DFT results

r2SCAN+U run on Ni5(SeO3)4Br2 (P-1) finished: me* (DOS) = 8.0 m0, CB effective density of states at room temperature = 5.7e+20 per cm³, energy difference from the first conduction band to the next with the same spin = 0.03 eV, mh* = 5.1 m0, m*_DOS,h = 5.4 m0, effective density of states at the valence band edge at room temperature = 3.1e+20 per cm³
DFT (r2SCAN) run on amorphous HfAl2O5, interstitial Cu, mean over sites (remark: the same calculation in HSE06 failed its lab check; a learned potential made the glass) finished: E(+2/+3) - E_VBM = -0.45 eV, E(+1/+2) - E_VBM = 1.37 eV, E(0/+1) - E_VBM = 4.10 eV, E(−1/0) - E_VBM = 3.51 eV, E(−1/+1) - E_VBM = 3.81 eV